bismuth selenite (Bi2(SeO3)3) (P21/c, no. 14) was studied in DFT-r2SCAN, where its cell volume V (Z = 4) equals 874.7 Å³ and its volume per atom equals 15.62 Å³.
TmCl2F (Immm) was studied in r²SCAN+rVV10, where its cell volume V (Z = 2) equals 188.6 Å³.
Ag5PS4Cl2 (Amm2, no. 38) was studied in r²SCAN+D4, where its volume of the conventional unit cell equals 505.9 Å³, its number of atoms in the cell equals 24 and its volume per atom equals 21.08 Å³.
Within revPBE+D3, carbon (C) (Fd-3m, no. 227) is found to have a volume of the conventional unit cell (8 atoms) of 44.88 Å³.
Within DFT-PBE, SrCdAlSi2 (P3m1, no. 156) is found to have a unit cell volume (Z = 1) of 121.6 Å³ and a volume per atom of 24.31 Å³.
beta′-ZnAg was studied in DFT-PBEsol, where its unit cell volume (2 atoms) equals 30.23 Å³ and its volume per atom equals 15.11 Å³.
ZrTa3Si4 (Pmm2, no. 25) was studied in PET-OMat-S (machine-learned potential), where its unit cell volume (Z = 1) equals 133.5 Å³.
B3N3Cl6 (R3, no. 146) was studied in r²SCAN+D4, where its unit-cell volume (hexagonal axes) equals 673.6 Å³ and its number of atoms in the cell equals 36.
Hf4AuCdC2 (P-6m2, no. 187) was studied in DFT-r2SCAN, where its unit cell volume (8 atoms) equals 135.0 Å³.
CaCu5-type LaCu5 (P6/mmm) was studied in rSCAN, where its volume of the conventional unit cell (6 atoms) equals 93.46 Å³.
AgBiS2 (R-3m) was studied in r²SCANh, where its volume of the unit cell (hexagonal axes, Z = 3) equals 267.1 Å³.
hafnium silicate (HfSiO4) (I41/amd, no. 141) was studied in PET-OMat-S (machine-learned potential), where its volume of the conventional unit cell equals 263.3 Å³, its number of atoms in the cell equals 24 and its volume per atom equals 10.97 Å³.
Within DFT-r2SCAN, Mg4ZnS3Se2 (Cm, no. 8) is found to have a volume of the conventional unit cell of 465.4 Å³ and a number of formula units Z of 2.
D022 TiAl3 (I4/mmm) was studied in MS2, where its unit cell volume equals 125.4 Å³, its number of atoms in the cell equals 8 and its volume per atom equals 15.67 Å³.
Within DFT (LDA), MgZn4S3Se2 (R3m, no. 160) is found to have a unit-cell volume (hexagonal axes, 30 atoms) of 619.4 Å³.
Within DFT (LDA), Sc2B (R-3m, no. 166) is found to have a volume of the unit cell (hexagonal axes) of 289.4 Å³ and a number of formula units Z of 6.
Within DFT-PBEsol, HgPbSSe (P2/m, no. 10) (remark: doubtful: the cell's symmetry or starting geometry may have kept it from a lower structure) is found to have a volume of the unit cell of 269.3 Å³ and a number of formula units Z of 2.
ZrNiGe2 (P4/nmm) was studied in vdW-DF3-opt1, where its volume of the conventional unit cell (8 atoms) equals 127.0 Å³.
BeCdSi2P4 (I-4) was studied in DFT-r2SCAN, where its volume of the conventional unit cell equals 302.5 Å³ and its number of atoms in the cell equals 16.
Within MACE-MPA-0 (machine-learned potential), YLuCo2C2 (Fmmm, no. 69) is found to have a volume of the conventional unit cell of 704.6 Å³ and a number of formula units Z of 8.
Within DFT-PBEsol, ScGaO3 (Cm) is found to have a conventional cell volume of 234.2 Å³, a number of atoms in the cell of 20 and a volume per atom of 11.71 Å³.
Within DFT-r2SCAN, Y2Pt5B (Cm, no. 8) is found to have a unit cell volume (Z = 2) of 289.8 Å³ and a volume per atom of 18.11 Å³.
TiSnS3Se (P3m1, no. 156) was studied in PBE+D3(BJ), where its cell volume V equals 127.9 Å³ and its number of formula units Z equals 1.
Sr2RuPbO6 (I4/m) was studied in MACE-MPA-0 (machine-learned potential), where its conventional cell volume equals 289.9 Å³, its number of atoms in the cell equals 20 and its volume per atom equals 14.49 Å³.
MnCuGa (P63/mmc) was studied in DFT-PBEsol, where its cell volume V (6 atoms) equals 75.93 Å³.
Within DFT-PBE, Li2PtSb (F-43m, no. 216) is found to have a cell volume (Z = 4) of 256.7 Å³ and a volume per atom of 16.04 Å³.
In3GaSb4 (P-4m2, no. 115) was studied in DFT-PBEsol, where its volume of the unit cell equals 264.8 Å³, its number of formula units Z equals 1 and its volume per atom equals 33.10 Å³.
Within MS1, defect chalcopyrite zinc aluminum selenide is found to have a cell volume V (14 atoms) of 344.7 Å³.
Within DFT-r2SCAN, TlBiSiTe4 (I222, no. 23) is found to have a volume of the unit cell (14 atoms) of 530.2 Å³.
BaNiOsO6 (P312) was studied in DFT-r2SCAN, where its unit-cell volume equals 131.0 Å³, its number of formula units Z equals 1 and its volume per atom equals 14.56 Å³.
Within SevenNet-0 (machine-learned potential), Cs2LiGaCl6 (Fm-3m, no. 225) is found to have a volume of the unit cell of 1084 Å³ and a number of formula units Z of 4.
CsCdCl3 (P4/mmm) was studied in r²SCAN+rVV10, where its unit-cell volume equals 142.2 Å³ and its number of atoms in the cell equals 5.